formula & space group & lab value & method & remark & result \\
\hline
cubic Bi5AgS8 & F-43m & - & r²SCAN+rVV10 & - & E above hull 65 meV per atom; cohesive energy of the solid 3.25 eV atom⁻¹; crystallographic density Dx 6.06 g/cm3; formation enthalpy with spin-orbit coupling -0.237 eV atom⁻¹ \\
orthorhombic La2TeS2 & Immm & - & r²SCAN+rVV10 & - & E above hull 106 meV per atom; cohesive energy of the solid 5.66 eV atom⁻¹; crystallographic density Dx 4.37 g/cm3; formation enthalpy with spin-orbit coupling -2.237 eV atom⁻¹ \\
tetragonal CrRb2CsO4 & I-42m & - & r²SCAN+U & - & E above hull 46 meV per atom; crystallographic density Dx 4.06 g/cm3 \\
tetragonal GaInAg2S4 & I-4 & - & r2SCAN & - & E above hull 0.0 meV per atom; cohesive energy of the solid 3.45 eV atom⁻¹; crystallographic density Dx 4.76 g/cm3 \\
monoclinic PaNi2YO6 & P21/c & - & r²SCAN+U & - & E above hull 267 meV per atom; crystallographic density Dx 7.00 g/cm3; formation enthalpy with spin-orbit coupling -2.709 eV atom⁻¹ \\
monoclinic Al2ZnCl8 & C2/m & - & r²SCAN+rVV10 & - & E above hull 39 meV per atom; cohesive energy of the solid 3.49 eV atom⁻¹; crystallographic density Dx 2.41 g/cm3 \\
SrFeOSe & Pnma & - & r2SCAN & - & E above hull 77 meV per atom; cohesive energy of the solid 4.79 eV atom⁻¹; crystallographic density Dx 4.75 g/cm3 \\
monoclinic C20H15AuN2Sn & C2/c & - & r²SCAN+rVV10 & - & E above hull 254 meV per atom; cohesive energy of the solid 5.19 eV atom⁻¹; crystallographic density Dx 2.22 g/cm3; formation enthalpy with spin-orbit coupling 0.099 eV atom⁻¹ \\
orthorhombic AuYS2 & Pnma & - & r2SCAN & - & E above hull 32 meV per atom; cohesive energy of the solid 4.88 eV atom⁻¹; crystallographic density Dx 6.05 g/cm3; formation enthalpy with spin-orbit coupling -1.506 eV atom⁻¹ \\
monoclinic SnZnF4 & C2/c & - & r2SCAN & - & E above hull 112 meV per atom; cohesive energy of the solid 3.76 eV atom⁻¹; crystallographic density Dx 4.20 g/cm3; formation enthalpy with spin-orbit coupling -2.380 eV atom⁻¹ \\
trigonal CoNaFr2H6 & P-3m1 & - & r2SCAN & - & E above hull 0.0 meV per atom; crystallographic density Dx 4.77 g/cm3; formation enthalpy with spin-orbit coupling -0.270 eV atom⁻¹ \\
monoclinic CrAlInF6 & C2 & - & r²SCAN+U & - & E above hull 105 meV per atom; crystallographic density Dx 3.54 g/cm3 \\
monoclinic C12H8CoN4 & C2/c & - & r²SCAN+rVV10 & - & E above hull 239 meV per atom; cohesive energy of the solid 5.34 eV atom⁻¹; crystallographic density Dx 1.73 g/cm3 \\
triclinic SnK4Sb2F14 & P-1 & - & r2SCAN & - & E above hull 0.0 meV per atom; cohesive energy of the solid 4.00 eV atom⁻¹; crystallographic density Dx 3.82 g/cm3; formation enthalpy with spin-orbit coupling -2.850 eV atom⁻¹ \\
monoclinic Pb3Li2Br8 & C2/m & - & r²SCAN+rVV10 & - & E above hull 52 meV per atom; cohesive energy of the solid 3.09 eV atom⁻¹; crystallographic density Dx 5.03 g/cm3; formation enthalpy with spin-orbit coupling -1.146 eV atom⁻¹ \\
triclinic IrZnCu2O6 & P1 & - & r²SCAN+U & - & E above hull 78 meV per atom; crystallographic density Dx 7.45 g/cm3; formation enthalpy with spin-orbit coupling -0.928 eV atom⁻¹ \\
monoclinic V2MgO2F8 & C2/m & - & r²SCAN+rVV10 & - & E above hull 0.0 meV per atom; cohesive energy of the solid 5.02 eV atom⁻¹; crystallographic density Dx 2.87 g/cm3 \\
rhombohedral MnCs4Br6 & R-3c & - & r²SCAN+U+rVV10 & - & E above hull 21 meV per atom; crystallographic density Dx 4.08 g/cm3 \\
trigonal K6OTe2 & P-3m1 & - & r²SCAN+rVV10 & - & E above hull 0.0 meV per atom; cohesive energy of the solid 2.73 eV atom⁻¹; crystallographic density Dx 2.93 g/cm3; formation enthalpy with spin-orbit coupling -1.236 eV atom⁻¹ \\
CsPdHBr6 & P-1 & - & r²SCAN+rVV10 & - & E above hull 54 meV per atom; cohesive energy of the solid 2.51 eV atom⁻¹; crystallographic density Dx 4.33 g/cm3 \\
orthorhombic Sn2NdBaS6 & Pmc21 & density 5.036 g/cm³ (orthorhombic, single crystal, calculated from X-ray cell) & r2SCAN & 4f levels left out & E above hull 0.0 meV per atom; crystallographic density Dx 4.83 g/cm3; formation enthalpy with spin-orbit coupling -1.392 eV atom⁻¹ \\
orthorhombic TaRb3S4 & Pnma & - & r²SCAN+rVV10 & - & E above hull 0.0 meV per atom; cohesive energy of the solid 4.39 eV atom⁻¹; crystallographic density Dx 3.73 g/cm3; formation enthalpy with spin-orbit coupling -1.499 eV atom⁻¹ \\
monoclinic AcYK2Se4 & P2/m & - & r²SCAN+rVV10 & - & E above hull 23 meV per atom; cohesive energy of the solid 4.66 eV atom⁻¹; crystallographic density Dx 4.71 g/cm3; formation enthalpy with spin-orbit coupling -2.053 eV atom⁻¹ \\
Pb2Gd2O7 & Fd-3m & - & r2SCAN & - & E above hull 0.0 meV per atom; cohesive energy of the solid 5.33 eV atom⁻¹; crystallographic density Dx 9.00 g/cm3; formation enthalpy with spin-orbit coupling -2.237 eV atom⁻¹ \\